DFT results

| Formula | Space group | Case | experiment | Method | Result |
|---|---|---|---|---|---|
| hexagonal Hf3GeC2 | P6_3/mmc, #194 | - | - | r2SCAN, harmonic | high-to-low edge ratio of the lowest-lying vibrational band gap at the r2SCAN level (1 if no gap opens) 1.08; zero-point energy EZP from r2SCAN phonons 54.5 meV/atom; vibrational contribution to the entropy at 298 K using the r²SCAN functional 151.2 J/(mol K) |
| monoclinic BeGe20Si10N40 | Pm, #6 | - | - | r2SCAN, harmonic | high-to-low edge ratio of the lowest-lying vibrational band gap at the r2SCAN level (1 if no gap opens) 1.02; zero-point energy EZP from r2SCAN phonons 97.0 meV/atom; vibrational contribution to the entropy at 298 K using the r²SCAN functional 909 J/(mol K) |
| Ba3Sr4O7 | R-3m | - | - | r2SCAN, harmonic | high-to-low edge ratio of the lowest-lying vibrational band gap at the r2SCAN level (1 if no gap opens) 1; zero-point energy EZP from r2SCAN phonons 36.1 meV/atom; vibrational contribution to the entropy at 298 K using the r²SCAN functional 434 J/(mol K) |
| cubic magnesium germanide (Mg2Ge) | - | - | standard entropy 86.7 J/(mol K) (298 K) | r2SCAN, harmonic | high-to-low edge ratio of the lowest-lying vibrational band gap at the r2SCAN level (1 if no gap opens) 1; zero-point energy EZP from r2SCAN phonons 36.5 meV/atom; vibrational contribution to the entropy at 298 K using the r²SCAN functional 86.7 J/(mol K) |
| orthorhombic Al2SiO5 | Imm2, #44 | - | Al2SiO5 (kyanite, P-1): standard entropy 83.81 J/(mol K) (single crystal, 298 K) | r2SCAN, harmonic | high-to-low edge ratio of the lowest-lying vibrational band gap at the r2SCAN level (1 if no gap opens) 1.02; zero-point energy EZP from r2SCAN phonons 98.1 meV/atom; vibrational contribution to the entropy at 298 K using the r²SCAN functional 95.2 J/(mol K) |
| orthorhombic TaMo2GaB4 | Pmmm, #47 | - | - | r2SCAN, harmonic | high-to-low edge ratio of the lowest-lying vibrational band gap at the r2SCAN level (1 if no gap opens) 1.7; zero-point energy EZP from r2SCAN phonons 74.3 meV/atom; vibrational contribution to the entropy at 298 K using the r²SCAN functional 140.8 J/(mol K) |
| scheelite-type sodium perrhenate (NaReO4) | - | - | standard entropy 151.5 J/(mol K) (298 K) | r2SCAN+rVV10, harmonic | high-to-low edge ratio of the lowest-lying vibrational band gap at the r2SCAN level (1 if no gap opens) 1.12; zero-point energy EZP from r2SCAN phonons 69.5 meV/atom; vibrational contribution to the entropy at 298 K using the r²SCAN functional 143.4 J/(mol K) |
| orthorhombic Tl2SeS | Fmmm, #69 | - | - | r2SCAN+rVV10, harmonic | high-to-low edge ratio of the lowest-lying vibrational band gap at the r2SCAN level (1 if no gap opens) 1.09; zero-point energy EZP from r2SCAN phonons 20.0 meV/atom; vibrational contribution to the entropy at 298 K using the r²SCAN functional 197.2 J/(mol K) |
| YNiSi3 | Cmmm | - | - | r2SCAN, harmonic | high-to-low edge ratio of the lowest-lying vibrational band gap at the r2SCAN level (1 if no gap opens) 1.03; zero-point energy EZP from r2SCAN phonons 46.7 meV/atom; vibrational contribution to the entropy at 298 K using the r²SCAN functional 122.0 J/(mol K) |
| rhombohedral Li2Ni2Ga3 | R-3m, #166 | - | - | r2SCAN, harmonic | high-to-low edge ratio of the lowest-lying vibrational band gap at the r2SCAN level (1 if no gap opens) 1.04; zero-point energy EZP from r2SCAN phonons 40.5 meV/atom; vibrational contribution to the entropy at 298 K using the r²SCAN functional 199.5 J/(mol K) |
| chalcopyrite silver aluminum sulfide (AgAlS2) | I-42d, #122 | - | - | r2SCAN, harmonic | high-to-low edge ratio of the lowest-lying vibrational band gap at the r2SCAN level (1 if no gap opens) 1.16; zero-point energy EZP from r2SCAN phonons 42.8 meV/atom; vibrational contribution to the entropy at 298 K using the r²SCAN functional 124.8 J/(mol K) |
| cubic VNiGa | F-43m, #216 | element: Ni | - | r2SCAN, harmonic | high-to-low edge ratio of the lowest-lying vibrational band gap at the r2SCAN level (1 if no gap opens) 1.05; zero-point energy EZP from r2SCAN phonons 41.3 meV/atom; vibrational contribution to the entropy at 298 K using the r²SCAN functional 77.7 J/(mol K); average vibrational frequency of Ni (r2SCAN) 235 cm-1; Ni-sublattice mean force constant at the r2SCAN level 207 N/m; r2SCAN rms vibrational amplitude of Ni per Cartesian direction at 0 K 0.0375 Å |